Simulation summary

With r²SCAN+U, we obtain for Rb<sub>4</sub>Ti<sub>3</sub>F<sub>13</sub> [I-4, #82] a volume of 17.1 Å³ per atom.